Computed values

We ran r2SCAN on Ba₂Au (#64) and found that its lattice constant a is 4.820 Å, its lattice constant b is 8.141 Å, its lattice constant c is 15.49 Å, its density is 5.154 g/cm³ and its mean distance to the nearest neighbour is 3.253 Å.
We ran r2SCAN shifted to the HSE06 gap on K2Zr(AsO4)2 (P-3) and found that its refractive index at long wavelengths is 1.64, its electronic permittivity is 2.70, its refractive index at 589 nm is 1.66, its birefringence at long wavelengths is 0.004, its birefringence at 589 nm is 0.004 and its Abbe number is 46.
We ran r2SCAN on Ca₃Pt₄As₄ (#47) and found that its electrons per atom (filled shells, Pt 5d) is 9.0, its band centre from the Fermi level (filled shells, Pt 5d) is -3.57 eV, its electrons per atom (filled shells, As 4s) is 1.7, its band centre from the Fermi level (filled shells, As 4s) is -11.89 eV, its electrons per atom (filled shells, As 4p) is 4.0 and its band centre from the Fermi level (filled shells, As 4p) is -4.06 eV.
When YPd₂Zn₁₀ (#69) is calculated with r2SCAN, the interband ε2 (3 eV) is 12 and the interband ε2 (5 eV) is 5.9.
We ran r2SCAN on BaMg(SeO₄)₂ (#148) and found that its electron Frohlich coupling is 3.22, its electron polaron binding is 140 meV, its electron polaron mass is 1.1 m_e, its hole Frohlich coupling is 9.29 and its mean longitudinal polar phonon is 41 meV.
We ran r2SCAN on Cd₄MnS₄Se (#82) (AFM stacking of FM (001) layers) and found that its volume is 25 Å³ per atom.
When La3Pd4Ag2 (C2/m) is calculated with r2SCAN, the resistivity times mean free path along worst axis is 36.3 ×10⁻¹⁶ Ω m².
When Ta3Fe (P4/mmm) is calculated with r2SCAN + spin-orbit coupling, the magnetic anisotropy constant is 3.28 MJ/m³ and the magnetic anisotropy energy is 1.3 meV per magnetic atom.
We ran PBEsol on BaAs3 (C2/m) (+1.6% biaxial strain in the (001) plane, other dimensions held) (remark: without LO-TO splitting) and found that its highest zone-center phonon frequency is 237 cm⁻¹.
When Ta₂Nb₁₀Sn₃As (#47) is calculated with r2SCAN, the volume is 18 Å³ per atom.
When the (11-20) surface of InGa4P2Sb3 (R3m) (8.4 Å film) is calculated with SG4, the surface electron affinity is 3.9 eV.
We ran r2SCAN on La₆CoIrPt₂ (#146) and found that its states at Fermi level with spin-orbit coupling is 0.70 per eV per atom and its cohesive energy with spin-orbit coupling is 5.07 eV/atom.
We ran PBEsol+D3(BJ) on a 2D sheet of Te₂As₂Se (#166) (layer count 2) and found that its cleavage energy is 0.8 J/m².
When Ba₂AgTaO₆ (#225) is calculated with r2SCAN, the largest spin moment within a sphere is 0.64 μB.
When Sr₂CuP₂ (#12) is calculated with r2SCAN, the mean Bader charge (Sr) is 1.40 e, the mean Bader charge (Cu) is -0.07 e and the mean Bader charge (P) is -1.36 e.
When Nb₃S₄(101̄0)/OsAl₂(001) is calculated with r2SCAN+rVV10 with HSE06 band edges (remark: this method failed a lab check: a barrier's change between two metals on one substrate), the electron barrier is 0.385 eV and the hole barrier is 0.650 eV.
We ran r2SCAN on MgNiAl (#74) and found that its permittivity at 633 nm (ε1) is -5.2 and its permittivity at 633 nm (ε2) is 19.
We ran r2SCAN on Sc₃CS₂ (#71) and found that its density is 3.63 g/cm³, its energy above competing phases is 36 meV/atom, its cohesive energy is 6.00 eV/atom and its states at Fermi level is 0.28 per eV per atom.
When Ca₅LaIn₆ (#65) is calculated with r2SCAN, the wavelength (dip in reflectance) is 570 nm and the reflectance (dip in reflectance) is 57 %.
We ran r2SCAN+rVV10 on a Cd₂GeAs₄(101)/cubic ZnS(100) stack and found that its work of separation is 0.580 J/m², its shortest distance across is 2.43 Å and its interface dipole is -0.314 eV.
When Cu₂InAlSeS₃ (#1) (at 300 kelvin) is calculated with r2SCAN, the frequency below which heat is carried in 100 nm grains (50%) is 45 cm-1 and the frequency below which heat is carried in 100 nm grains (90%) is 69 cm-1.
When molybdenum sulfide selenide (#186) is calculated with HSE06+D3, the net magnetic moment is 0.0 μB per atom.
When Ta₂Cu (#139) is calculated with HSE06, the lowest optical phonon at the zone centre (negative if imaginary) is 98.43 cm⁻¹.
When V₄CuTe₈ (#216) is calculated with r2SCAN, the bulk modulus is 51 GPa.